{"compound": "Mg2SnSiN4", "space_group": "I-42m", "method": "DFT (r2SCAN)", "density [g/cm³]": 4.33, "energy above competing phases [meV/atom]": 74, "cohesive energy [eV/atom]": 4.67}
{"compound": "Ni8Al", "space_group": "I4/mmm", "method": "DFT (r2SCAN)", "absorption of a small sphere in water (400 to 700 nm) [μm²/μm³]": 16, "absorption of a small sphere in water (700 to 1350 nm) [μm²/μm³]": 3.9}
{"compound": "Bi2MgTe4", "space_group": "R-3m", "method": "r²SCAN+rVV10", "lattice thermal conductivity along c at 300 K by the Boltzmann equation in r2SCAN [W/(m K)]": 0.63, "free path beyond which half of the heat is carried at 300 K by the Boltzmann equation in r2SCAN [nm]": 17.8, "mean lattice thermal conductivity with one isotope of each element at 300 K by the Boltzmann equation in r2SCAN [W/(m K)]": 1.46, "share of the heat-carrying phonons' scattering that is by four-phonon collisions at 300 K by the Boltzmann equation in r2SCAN [%]": 9.2}
{"compound": "Sr3Cu4Ag2", "space_group": "C2/m", "method": "DFT (r2SCAN)", "interband ε2 (3 eV)": 6.5, "interband ε2 (5 eV)": 2.4}
{"compound": "Ba3AlSb3", "space_group": "Cmce", "system": "at 300 K", "method": "r²SCAN+rVV10", "lattice thermal conductivity (a) [W/(m K)]": 1.1, "lattice thermal conductivity (b) [W/(m K)]": 1.2, "lattice thermal conductivity (c) [W/(m K)]": 1.2}
{"compound": "TiNi14Si", "space_group": "P4/mmm", "method": "DFT (r2SCAN)", "plasma frequency [eV]": 3.22, "rms Fermi velocity [×10⁵ m/s]": 1.83, "resistivity times mean free path [×10⁻¹⁶ Ω m²]": 12.1, "lowest plasma frequency [eV]": 2.72, "highest plasma frequency [eV]": 3.44, "resistivity times mean free path along best axis [×10⁻¹⁶ Ω m²]": 11.2}
{"compound": "NbOBr2", "space_group": "P-1", "system": "freestanding sheet, 2 layers", "method": "HSE12s", "surface ionization energy [eV]": 6.5}
{"compound": "amorphous Ni0.75B0.25", "method": "DFT (r2SCAN)", "remark": "a learned potential made the glass", "density [g/cm³]": 8.29}
{"compound": "CaAuBi", "space_group": "P63mc", "method": "SevenNet-l3i5 (machine-learned potential)", "lowest optical phonon at the zone centre (negative if imaginary) [cm⁻¹]": 35.96}
{"compound": "Sr2AgZn7", "space_group": "P-4m2", "method": "DFT (r2SCAN)", "volume [Å³ per atom]": 20}
{"compound": "GaRuSbO6(100) surface", "space_group": "P42nm", "system": "terminated by O (out of 3 O), with 2 O (out of 3 O) and GaRuSb beneath", "method": "DFT (r2SCAN)", "moment within spheres of topmost atoms (Ru) [μB]": 0.00}
{"compound": "zinc-blende GaAs", "space_group": "F-43m", "system": "As-C pair (AsGa–CAs)", "method": "hybrid DFT (HSE06)", "transition level above valence band (+1/0) [eV]": 0.75, "transition level below conduction band (+1/0) [eV]": 0.60, "transition level above valence band (0/-1) [eV]": 1.06, "transition level below conduction band (0/-1) [eV]": 0.29}